First-principles data

Calculations on a neutral B vacancy in calcite-type VBO3 in R-3c (B-rich) with r2SCAN+U yield a ΔM_tot of -3 μB.

Calculations on the neutral V_{Ge} defect in beta-Ge3N4 (germanium-rich environment) with r²SCAN yield a ΔM_tot of 0.0 μB.